DFT results

La2GeSi2 in C2/m | DFT-r2SCAN | imaginary part of the interband dielectric function at 3 eV 13 | imaginary part of the interband dielectric function at 5 eV 8.8
AlAg6Mg5 in Immm | DFT-r2SCAN | imaginary part of the interband dielectric function at 3 eV 6.4 | imaginary part of the interband dielectric function at 5 eV 2.2
Ni6CrMg in P4/mmm | DFT-r2SCAN | imaginary part of the interband dielectric function at 3 eV 13 | imaginary part of the interband dielectric function at 5 eV 6.5
AlAu6Cu2 in P42/mnm | DFT-r2SCAN | imaginary part of the interband dielectric function at 0.5 eV 97 | imaginary part of the interband dielectric function at 0.75 eV 50 | imaginary part of the interband dielectric function at 1 eV 30 | imaginary part of the interband dielectric function at 1.25 eV 15 | imaginary part of the interband dielectric function at 1.5 eV 9.3 | imaginary part of the interband dielectric function at 2 eV 5.4